DFT results

At the r2SCAN+U level, Cs2InPuCl6 (P21/c) shows an energy above the convex hull of 12 meV/atom and a crystal density of 3.79 g cm⁻³.